Simulation summary

Task: estimate the DFT (r2SCAN) result for CuIn2AsS2 (I-4m2).
Answer: conventional cell volume (12 atoms) 282.6 Å³